Calculations on HfMnCo2 (space group Fm-3m) with r2SCAN meta-GGA yield a magnitude of the Hf spin magnetic moment with spin-orbit coupling of 0.31 Bohr magnetons, a magnitude of the Mn spin magnetic moment with spin-orbit coupling of 3.49 Bohr magnetons, a magnitude of the Co spin magnetic moment with spin-orbit coupling of 1.28 Bohr magnetons and a net spin magnetic moment including spin–orbit interaction of 5.15 μB per formula unit.
Calculations on Ni2Pt (space group C2/m) with r2SCAN meta-GGA yield a magnitude of the Pt spin magnetic moment with spin-orbit coupling of 0.35 Bohr magnetons and a net spin magnetic moment including spin–orbit interaction of 1.95 μB per formula unit.
With r²SCAN+U, we obtain for Tc₂NiTlO₈ (space group C2/m, #12) a magnitude of the Ni spin magnetic moment with spin-orbit coupling of 1.62 Bohr magnetons, a magnitude of the Tc spin magnetic moment with spin-orbit coupling of 0.18 Bohr magnetons and a net spin magnetic moment including spin–orbit interaction of 1.00 μB per formula unit.
With r2SCAN meta-GGA, we obtain for Ba3Yb4O9 (space group R3) a magnitude of the Yb spin magnetic moment with spin-orbit coupling of 0.85 Bohr magnetons and a net spin magnetic moment including spin–orbit interaction of 3.66 μB per formula unit.
With r2SCAN meta-GGA, we obtain for Pt₃CoZr₂Si₄ (space group P-4m2, #115) a magnitude of the Co spin magnetic moment with spin-orbit coupling of 0.94 Bohr magnetons.
Calculations on SnHfY (space group P4/nmm, #129) with r2SCAN meta-GGA yield a magnitude of the Hf spin magnetic moment with spin-orbit coupling of 0.23 Bohr magnetons and a net spin magnetic moment including spin–orbit interaction of 0.29 μB per formula unit.
With r²SCAN+rVV10, we obtain for NpBa₂Se₂S₂ (space group I4/mmm, #139) a magnitude of the Np spin magnetic moment with spin-orbit coupling of 2.69 Bohr magnetons.
Calculations on EuCmZrVO₆ (space group Cm, #8) with r²SCAN+U yield a magnitude of the Eu spin magnetic moment with spin-orbit coupling of 6.49 Bohr magnetons, a size of the spin moment μS per curium atom with spin-orbit interaction included of 6.18 Bohr magnetons, a magnitude of the V spin magnetic moment with spin-orbit coupling of 1.65 Bohr magnetons and a net spin magnetic moment including spin–orbit interaction of 2.14 μB per formula unit.
With r²SCAN+U, we obtain for WMnMgO₆ (space group P4₂nm, #102) a magnitude of the Mn spin magnetic moment with spin-orbit coupling of 2.59 Bohr magnetons.
Calculations on Ta₃PuCs₂O₁₂ (space group R-3m, #166) with r²SCAN+U yield a magnitude of the Pu spin magnetic moment with spin-orbit coupling of 1.15 Bohr magnetons.
Calculations on Ir₆MnW (space group P-6m2, #187) with r2SCAN meta-GGA yield a magnitude of the Mn spin magnetic moment with spin-orbit coupling of 3.53 Bohr magnetons.
Calculations on CrPtLaO₆ (space group P-31c, #163) with r2SCAN meta-GGA yield a magnitude of the Cr spin magnetic moment with spin-orbit coupling of 1.32 Bohr magnetons.
Calculations on Ga₄Ir₂CoY (space group R-3m, #166) with r2SCAN meta-GGA yield a magnitude of the Co spin magnetic moment with spin-orbit coupling of 1.20 Bohr magnetons.
With r²SCAN+U, we obtain for PuNpLi₂F₈ (space group I-4, #82) a magnitude of the Np spin magnetic moment with spin-orbit coupling of 3.37 Bohr magnetons, a magnitude of the Pu spin magnetic moment with spin-orbit coupling of 4.30 Bohr magnetons and a net spin magnetic moment including spin–orbit interaction of 0.96 μB per formula unit.
With r²SCAN+rVV10, we obtain for InYbBa₂Se₅ (space group Cmc2₁, #36) a magnitude of the Yb spin magnetic moment with spin-orbit coupling of 0.59 Bohr magnetons.
Calculations on Sn₂Sc₂Eu₂O (space group I4/mmm, #139) with r2SCAN meta-GGA yield a magnitude of the Eu spin magnetic moment with spin-orbit coupling of 6.71 Bohr magnetons and a net spin magnetic moment including spin–orbit interaction of 13.87 μB per formula unit.
Calculations on MnAgTe₂ (space group P2₁/m, #11) with r²SCAN+rVV10 yield a magnitude of the Mn spin magnetic moment with spin-orbit coupling of 4.15 Bohr magnetons and a net spin magnetic moment including spin–orbit interaction of 4.04 μB per formula unit.
Calculations on PuSc₃Li₄S₈ (space group R-3m, #166) with r2SCAN meta-GGA yield a magnitude of the Pu spin magnetic moment with spin-orbit coupling of 4.43 Bohr magnetons and a net spin magnetic moment including spin–orbit interaction of 4.85 μB per formula unit.
Calculations on Cd₂UBa₂As₄ (space group C2/m, #12) with r²SCAN+rVV10 yield a magnitude of the U spin magnetic moment with spin-orbit coupling of 2.01 Bohr magnetons.
With r2SCAN meta-GGA, we obtain for Ni₃Ta₂Si Laves phase a magnitude of the Ta spin magnetic moment with spin-orbit coupling of 0.44 Bohr magnetons, a magnitude of the Ni spin magnetic moment with spin-orbit coupling of 0.56 Bohr magnetons and a net spin magnetic moment including spin–orbit interaction of 2.83 μB per formula unit.
With r²SCAN+rVV10, we obtain for PuKS₂ (space group R-3m, #166) a magnitude of the Pu spin magnetic moment with spin-orbit coupling of 4.56 Bohr magnetons and a net spin magnetic moment including spin–orbit interaction of 4.85 μB per formula unit.
Calculations on ThMn2Si2 (space group I4/mmm) with r2SCAN meta-GGA yield a magnitude of the Mn spin magnetic moment with spin-orbit coupling of 3.35 Bohr magnetons.
Calculations on WInNaF₆ (space group P-31c, #163) with r²SCAN+U yield a magnitude of the W spin magnetic moment with spin-orbit coupling of 0.92 Bohr magnetons and a net spin magnetic moment including spin–orbit interaction of 1.92 μB per formula unit.
With r²SCAN+U, we obtain for Ba3ZnPu2O9 (space group P-3m1) a magnitude of the Pu spin magnetic moment with spin-orbit coupling of 2.56 Bohr magnetons.